First-principles data

formula  space group  functional  remark  result
Be1 Pt6 Rh1 Si1 Ti1  Imm2, no. 44  r²SCAN  -  net magnetic moment 0.00 μB per formula unit
Cr1 K1 O3 Rb1  P-1, no. 2  r2SCAN+U  -  magnetic moment 2.00 μB/formula unit
Cl4 Cs2 I2 Pd1  I4/mmm, no. 139  HSEsol  -  magnetic moment 0.00 μB/formula unit
GdNiSb2  P4/nmm  r²SCAN  -  total spin moment 0.00 μB/formula unit
C12H16Cl4CuN2  C2/c, no. 15  r2SCAN+rVV10  -  net magnetic moment 0.00 μB/formula unit
Cu2CrO4  I41/amd  r2SCAN+U  -  magnetic moment 0.00 μB per formula unit
Mg2Fe3Ga  R-3m  HSE06  another spin order may be lower  magnetic moment 7.97 μB/formula unit
Ga2 Li3 N3  P3m1, no. 156  HSE06  -  net magnetisation per formula unit 0.00 Bohr magnetons
Au1 Ni5  Cmmm, no. 65  PBEsol  -  net magnetisation per formula unit 2.84 Bohr magnetons
Ca2BiRu2O7  Cmc21  r2SCAN+rVV10  the magnetic order is undecided  total spin moment per formula unit 0.00 μB
Al1 Fe3 Tb2  P63/mmc, no. 194  r²SCAN  4f moments left out  total magnetic moment 0.00 μB/formula unit
Ag2 Cu2 F5  Imma, no. 74  r2SCAN+U  -  total magnetic moment 0.00 μB per formula unit